| Crystal | Symmetry | Theory | Formation energy [eV/atom] |
|---|---|---|---|
| TaCoB3 | #63 | r2SCAN meta-GGA | -0.55 |
| Ag4Te3S8 | R-3m | r2SCAN meta-GGA | 0.05 |
| KTl2GaI4 | #10 | r2SCAN+rVV10 | -0.83 |
| AgBiMo2O8 | I-4 | r2SCAN meta-GGA | -1.76 |